DFT results

Q: What does r2SCAN give for C1 Ge6 Pb5 (No. 6)?
A: The unit cell volume is 306.3 Å³ and the number of atoms in the cell is 12.